Calculated properties

Formula, Space group, Theory, Result
Li2RaSiS4, I-42m, r2SCAN, unit cell volume 367.5 Å³; number of atoms in the cell 16
Li2SrSiS4, I-42m, PET-MAD-S 1.6 (machine-learned potential), unit cell volume (16 atoms) 326.6 Å³